Simulation summary

At the r2SCAN level, Mn5Ir3 (P-4m2) shows a volume of the conventional unit cell (Z = 1) of 110.3 Å³.